First-principles data

Formula & Symmetry & Theory & V/N [Å3/atom] \\
\hline
Y$_{2}$S$_{2}$Te & Immm & hybrid DFT (HSE06) & 30.1 \\